First-principles data

zinc-blende aluminum nitride by vdW-DF-C09 -> unit cell volume 85.00 Å³, number of atoms in the cell 8
tetragonal Au₂PdZn (space group P4/mmm, tetragonal) by DFT-r2SCAN -> unit-cell volume 63.24 Å³, number of formula units Z 1
monoclinic CoNiCu₅ (space group Cm, monoclinic) by DFT-PBEsol -> cell volume (14 atoms) 154.2 Å³, volume per atom 11.01 Å³
orthorhombic Ca₂SiTeSe₃ (space group Amm2, orthorhombic) by PET-OMat-S (machine-learned potential) -> conventional cell volume 403.9 Å³, number of atoms in the cell 14
cubic CuAuSn (space group F4̄3m, cubic) by DFT-PBEsol -> volume of the unit cell (12 atoms) 223.5 Å³
orthorhombic Sr₂₀Ag₃₃ (space group Immm, orthorhombic) by r²SCAN+rVV10 -> cell volume V (106 atoms) 2907 Å³, volume per atom 27.42 Å³
trigonal Cr₁₃CoP₆ (space group P3m1, trigonal) by DFT-PBE -> cell volume (20 atoms) 232.2 Å³
M-yttrium tantalate by vdW-DF-cx -> cell volume 292.4 Å³, number of formula units Z 4